Calculated properties

GaZnIr₂Co₂Ti₂ (space group P4̄m2, #115) by r2SCAN (remark: metallic, and in good metals electrons carry most of the heat) -> ratio of bulk to shear moduli (K/G) 2.67, longitudinal sound velocity 5.19 km s⁻¹, transverse speed of sound 2.60 km s⁻¹, mean acoustic wave velocity 2.91 km s⁻¹, θ_Debye 365 K, κ_min 1.0 W/(m·K)
Sc6PSe3S2 (space group C2/m) by r2SCAN (remark: metallic, and in good metals electrons carry most of the heat) -> ratio of bulk to shear moduli (K/G) 1.65, longitudinal sound velocity 6.22 km s⁻¹, transverse speed of sound 3.60 km s⁻¹, mean acoustic wave velocity 4.00 km s⁻¹, θ_Debye 444 K, κ_min 1.0 W/(m·K)